First-principles data

## tetragonal B2SbAs (P-4m2)
PET-MAD-S 1.6 (machine-learned potential) results
volume of the conventional unit cell (Z = 1): 63.30 Å³
volume per atom: 15.82 Å³